Computed values

PBE run on trigonal NbV5C3N3 in P3m1 finished: cell volume V = 111.5 Å³, number of atoms in the cell = 12
PBEsol run on tetragonal Au2RhY in I-4m2 finished: volume of the unit cell (Z = 2) = 142.5 Å³, volume per atom = 17.82 Å³
MACE-MPA-0 (machine-learned potential) run on monoclinic PbAg2O2 in C2/c finished: unit-cell volume = 375.4 Å³, number of atoms in the cell = 20
r²SCAN run on BaNpF6 in Fm-3m finished: unit-cell volume (32 atoms) = 866.2 Å³
LDA run on rhombohedral Cu4CsP3 in R-3m finished: unit-cell volume (hexagonal axes) = 419.4 Å³, number of formula units Z = 3
PBEsol run on orthorhombic ordered In0.25Al0.5Ga0.25As0.5P0.5 in Pmm2 finished: conventional cell volume = 181.7 Å³, number of atoms in the cell = 8, volume per atom = 22.72 Å³
MACE-MPA-0 (machine-learned potential) run on trigonal Zn2MgTe3 in P3m1 finished: unit cell volume (6 atoms) = 188.6 Å³, volume per atom = 31.44 Å³
r²SCAN run on Pb3MgSe2Te2 in R3m finished: unit cell volume (hexagonal axes, Z = 3) = 718.3 Å³, volume per atom = 29.93 Å³
BLYP run on CaC2-type BaO2 finished: volume of the conventional unit cell = 106.8 Å³, number of formula units Z = 2
MACE-MPA-0 (machine-learned potential) run on trigonal RuLaSbO6 in P312 finished: unit cell volume (9 atoms) = 126.9 Å³
WC run on rhombohedral Al3CoTa2 in R-3m finished: unit cell volume (hexagonal axes) = 261.0 Å³, number of atoms in the cell = 18, volume per atom = 14.50 Å³
PBEsol run on Ni6Cu4AlGa in C2/m finished: cell volume = 265.6 Å³, number of atoms in the cell = 24